Li₂FeTiO₄ (No. 9) / r2SCAN+U / volume 9 Å³ per atom
Ce6MgN8 (Fm-3m) / r²SCAN / magnetic moment 0.0 μB per atom
VIr₃(100) deposited on ZrSi₂(010) / r2SCAN+rVV10 / work of separation 6.39 J/m² / shortest distance across 2.44 Å / contact potential 1.08 eV
Tl2CrPuS4 (P2/m) / r²SCAN / sizes of spin moments (with spin-orbit coupling, Cr) 3.02 μB / sizes of spin moments (with spin-orbit coupling, Pu) 4.39 μB / net spin moment (with spin-orbit coupling) 7.83 μB per formula unit
BaGa₂MoS₆ (No. 4) / r²SCAN / volume 25 Å³ per atom
KTl₂F₇ (No. 65) / HSE06 / theoretical band gap 4.0 eV
TiFe6Ge6 (P6/mmm), (11-20) surface / r²SCAN / work function 4.1 eV
ThZr2F12 (C2/m) / r²SCAN / electronic permittivity 2.57 / ionic permittivity 8.58 / refractive index 1.60 / birefringence 0.026 / reflectance below the gap 0.054 / electronic polarisability 16.9 Å³ per formula unit
GaNbO₄ (gallium niobate) (No. 82) / PET-MAD-S 1.6 (machine-learned potential) / shear modulus (Hill average) 10.77 GPa / Young's modulus (Hill average) 23.83 GPa / energy relative to the C2/m structure 116.3 meV/atom / Poisson's ratio (Hill average) 0.107 / longitudinal speed of sound in a polycrystal 3.019 km/s / transverse speed of sound in a polycrystal 2.003 km/s
Ag₂CdSiSe₂S₂ (No. 5) / r2SCAN shifted to the HSE06 gap / refractive index at 589 nm (along b) 2.68 / refractive index at 589 nm (at 21° from c) 2.68 / refractive index at 589 nm (at 46° from a) 2.76
Ba₂Pd₂Ga (No. 166) / r2SCAN+rVV10 / colour CIELAB (L*) 70 / colour CIELAB (a*) 0.00 / colour CIELAB (b*) -1 / colour CIELAB (C*) 1
TaWRu₆ (No. 123), Ta_W× defect, simulation box of 32 atoms / GGA-PBEsol / density of states within about 0.4 eV of the Fermi level 1.026 states/eV per atom